Simulation summary

- CdZn2Se3 (I-4m2), neutral Se vacancy (next to 2 Cd and 2 Zn), 30-atom cell, from the pure elements: DFT (LDA) (remark: doubtful: it includes the strain energy of another functional's geometry) defect formation enthalpy ΔHf 3.0 eV